Within GGA-PBE, ordered HgS₀.₅Se₀.₅ [R-3m] is found to have a volume of the conventional unit cell (hexagonal axes, 12 atoms) of 276.8 Å³ and a volume per atom of 23.07 Å³.